Within r2SCAN+rVV10, Ag<sub>3</sub>BiTe<sub>4</sub>(001) surface [C2/m] (outermost layer Te, subsurface AgBi and, on the other side, outermost layer Ag<sub>2</sub>Te<sub>2</sub>, subsurface Te) is found to have a mean surface energy of 0.54 J/m² and a mean tensile surface stress averaged over directions of 0.1 N/m. ordered CuIn<sub>0.5</sub>Al<sub>0.5</sub>Te<sub>2</sub>(110) surface [I-4] (outermost layer Te, subsurface CuAl and, on the other side, outermost layer CuInTe<sub>2</sub>, subsurface Te) was studied in r2SCAN+rVV10, where its mean surface energy equals 0.50 J/m² and its mean tensile surface stress averaged over directions equals 0.4 N/m. Ba<sub>3</sub>BiO(100) surface [Pm-3m] (outermost layer Ba<sub>2</sub>O, subsurface BaBi and, on the other side, outermost layer BaBi, subsurface Ba<sub>2</sub>O) was studied in r2SCAN+rVV10, where its mean surface energy equals 0.47 J/m² and its mean tensile surface stress averaged over directions equals 0.9 N/m. Within DFT-r2SCAN, weberite-type Y<sub>3</sub>TaO<sub>7</sub>(110) surface [C222<sub>1</sub>] (outermost layer O, subsurface 2 O and, on the other side, outermost layer O, subsurface O, O and O) is found to have a mean surface energy of 1.17 J/m², a filled surface states above valence top of 0.36 eV and a mean tensile surface stress averaged over directions of 2.0 N/m. SrMg<sub>2</sub>MnN<sub>4</sub>(100) surface [Pmn2<sub>1</sub>] (outermost layer N, subsurface Mg and, on the other side, outermost layer SrMnN<sub>2</sub>, subsurface N) was studied in DFT-r2SCAN, where its mean surface energy equals 1.40 J/m² and its mean tensile surface stress averaged over directions equals 0.6 N/m. Within DFT-r2SCAN, MgPd<sub>4</sub>Cu<sub>3</sub>(001) surface [P4/mmm] (outermost layer 2 Pd, subsurface 2 Cu and, on the other side, outermost layer MgCu, subsurface 2 Pd) is found to have a mean surface energy of 1.74 J/m² and a mean tensile surface stress averaged over directions of 1.3 N/m. Within r2SCAN+rVV10, La<sub>8</sub>GeAs<sub>3</sub>Se<sub>4</sub>(01-12) surface [R-3m] (outermost layer La<sub>4</sub>GeAsSe<sub>2</sub>, subsurface La<sub>4</sub>As<sub>2</sub>Se<sub>2</sub> and, on the other side, outermost layer La<sub>4</sub>As<sub>2</sub>Se<sub>2</sub>, subsurface La<sub>4</sub>GeAsSe<sub>2</sub>) is found to have a mean surface energy of 0.77 J/m² and a mean tensile surface stress averaged over directions of 1.0 N/m. Within DFT-r2SCAN, DyCoIn<sub>5</sub>(001) surface [P4/mmm] (outermost layer 2 In, subsurface Co and, on the other side, outermost layer DyIn, subsurface 2 In) is found to have a mean surface energy of 0.92 J/m² and a mean tensile surface stress averaged over directions of 1.7 N/m. Within DFT-r2SCAN, the (100) surface of Y3ScAl4 [P4/mmm] (ending in half a plane of Al over Y3Sc) is found to have a mean surface energy of 1.45 J/m² and a mean tensile surface stress averaged over directions of 0.6 N/m. Zn<sub>2</sub>NiO<sub>4</sub>(110) surface [Imma] (outermost layer Zn, subsurface ZnNiO<sub>4</sub> and, on the other side, outermost layer ZnNiO<sub>4</sub>, subsurface Zn) was studied in DFT-r2SCAN, where its mean surface energy equals 1.04 J/m² and its mean tensile surface stress averaged over directions equals 2.0 N/m. Sr<sub>4</sub>V<sub>3</sub>O<sub>10</sub>(101) surface [I4/mmm] (outermost layer O, subsurface VO, O, VO, O and Sr and, on the other side, outermost layer VO, subsurface O and Sr) was studied in DFT-r2SCAN, where its mean surface energy equals 1.24 J/m² and its mean tensile surface stress averaged over directions equals 1.6 N/m. Within DFT-r2SCAN, the (111) surface of TmNi4Cd [F-43m] (ending in half a plane of Cd over Ni and, on the other side, ending in half a plane of Cd over 3 Ni) is found to have a mean surface energy of 1.95 J/m² and a mean tensile surface stress averaged over directions of 1.7 N/m. Ag<sub>4</sub>SnP<sub>10</sub>(0001) surface [R3m] (outermost layer Ag<sub>3</sub>P, subsurface 3 P and, on the other side, outermost layer Ag, subsurface 3 P) was studied in DFT-r2SCAN, where its mean surface energy equals 0.51 J/m² and its mean tensile surface stress averaged over directions equals -0.5 N/m. Within r2SCAN+U, Ti<sub>3</sub>V<sub>2</sub>O<sub>9</sub>(20-1) surface [C2/c] (outermost layer O, subsurface Ti, O, O, O, Ti, O, V<sub>2</sub>O, O, Ti, O, O, O, Ti, O, O and O and, on the other side, outermost layer O, subsurface TiO, O and V<sub>2</sub>O) is found to have a mean surface energy of 1.33 J/m², a filled surface states above valence top of 0.24 eV and a mean tensile surface stress averaged over directions of 0.7 N/m. Within DFT-r2SCAN, the (001) surface of La2Co3NiP4 [P-4m2] (ending in half a plane of P over CoNi and, on the other side, ending in half a plane of P over La) is found to have a mean surface energy of 1.65 J/m² and a mean tensile surface stress averaged over directions of 0.2 N/m. Within r2SCAN+rVV10, ordered SnTe<sub>0.5</sub>Se<sub>0.5</sub>(10-11) surface [R3m] (outermost layer a half layer of Se, subsurface Te and, on the other side, outermost layer a half layer of Se, subsurface Sn) is found to have a mean surface energy of 0.43 J/m² and a mean tensile surface stress averaged over directions of 0.9 N/m. Y<sub>8</sub>GeP<sub>3</sub>S<sub>4</sub>(10-11) surface [R-3m] (outermost layer a half layer of Y, subsurface P<sub>2</sub>S<sub>2</sub> and, on the other side, outermost layer a half layer of Y, subsurface GePS<sub>2</sub>) was studied in DFT-r2SCAN, where its mean surface energy equals 1.59 J/m² and its mean tensile surface stress averaged over directions equals -0.2 N/m. Within DFT-r2SCAN, Ca<sub>5</sub>Zn<sub>3</sub>(001) surface [I4/mcm] (outermost layer Zn, subsurface 2 Ca and, on the other side, outermost layer 2 Ca, subsurface CaZn<sub>2</sub>) is found to have a mean surface energy of 0.63 J/m² and a mean tensile surface stress averaged over directions of -0.8 N/m. YRh<sub>3</sub>O<sub>6</sub>(100) surface [Cmmm] (outermost layer 2 O, subsurface 2 Rh and, on the other side, outermost layer YRhO<sub>2</sub>, subsurface 2 O) was studied in DFT-r2SCAN, where its mean surface energy equals 1.82 J/m² and its mean tensile surface stress averaged over directions equals 1.2 N/m. Within DFT-r2SCAN, the (101) surface of Sr2CoOsO6 [I4/m] (ending in Co over O and, on the other side, ending in O over SrO, O and Os) is found to have a mean surface energy of 1.16 J/m² and a mean tensile surface stress averaged over directions of -1.3 N/m. Within DFT-r2SCAN, Sr<sub>3</sub>WO<sub>6</sub>(001) surface [P2<sub>1</sub>/c] (outermost layer O, subsurface 2 Sr and, on the other side, outermost layer O, subsurface O and SrW) is found to have a mean surface energy of 0.95 J/m², a filled surface states above valence top of 0.52 eV and a mean tensile surface stress averaged over directions of 0.6 N/m. Within DFT-r2SCAN, the (100) surface of MgV6O15 [Cm] (ending in O over O, V and O) is found to have a mean surface energy of 0.63 J/m² and a mean tensile surface stress averaged over directions of 1.7 N/m. Within DFT-r2SCAN, the (001) surface of Ti8PdZn3 [P4/mmm] (ending in Zn over Ti, Ti and Pd and, on the other side, ending in Ti over Ti, Zn, Ti and Ti) is found to have a mean surface energy of 1.78 J/m² and a mean tensile surface stress averaged over directions of 1.8 N/m. Within DFT-r2SCAN, cubic antiperovskite Ca<sub>3</sub>SnO(210) surface (outermost layer Ca<sub>2</sub>O, subsurface CaSn and, on the other side, outermost layer CaSn, subsurface Ca<sub>2</sub>O) is found to have a mean surface energy of 1.17 J/m² and a mean tensile surface stress averaged over directions of 0.3 N/m. Within DFT-r2SCAN, Zr<sub>6</sub>ZnSn(110) surface [Pm-3] (outermost layer a half layer of Zr, subsurface ZnSn and, on the other side, outermost layer a half layer of Zr, subsurface 2 Zr and 2 Zr) is found to have a mean surface energy of 1.80 J/m² and a mean tensile surface stress averaged over directions of 1.2 N/m. Within DFT-r2SCAN, CaYPt<sub>4</sub>Si<sub>4</sub>(001) surface [P4mm] (outermost layer a half layer of Ca, subsurface Pt and, on the other side, outermost layer a half layer of Ca, subsurface Si) is found to have a mean surface energy of 1.43 J/m² and a mean tensile surface stress averaged over directions of 0.0 N/m. Ba<sub>2</sub>SnSbSe<sub>5</sub>(132) surface [Cmc2<sub>1</sub>] (outermost layer Sn, subsurface Sb and, on the other side, outermost layer Se, subsurface Se) was studied in r2SCAN+rVV10, where its mean surface energy equals 0.39 J/m² and its mean tensile surface stress averaged over directions equals 0.3 N/m. CuGaGeTe<sub>4</sub>(101) surface [I-4] (outermost layer Te, subsurface Cu and, on the other side, outermost layer Te, subsurface Ge) was studied in r2SCAN+rVV10, where its mean surface energy equals 0.55 J/m² and its mean tensile surface stress averaged over directions equals 0.4 N/m. Fe<sub>3</sub>O<sub>4</sub>(110) surface [Imma] (outermost layer Fe, subsurface Fe<sub>2</sub>O<sub>4</sub> and, on the other side, outermost layer Fe<sub>2</sub>O<sub>4</sub>, subsurface Fe) was studied in DFT-r2SCAN, where its mean surface energy equals 1.24 J/m² and its mean tensile surface stress averaged over directions equals 0.6 N/m. YPdIn(10-10) surface [P-62m] (outermost layer In, subsurface Pd and, on the other side, outermost layer YPdIn, subsurface In) was studied in DFT-r2SCAN, where its mean surface energy equals 1.32 J/m² and its mean tensile surface stress averaged over directions equals 1.1 N/m. ZnAl<sub>2</sub>GeN<sub>4</sub>(101) surface [I-42m] (outermost layer a half layer of Zn, subsurface N) was studied in DFT-r2SCAN, where its mean surface energy equals 2.87 J/m², its filled surface states above valence top equals 1.28 eV, its empty surface states below conduction bottom equals 0.84 eV and its mean tensile surface stress averaged over directions equals -0.9 N/m.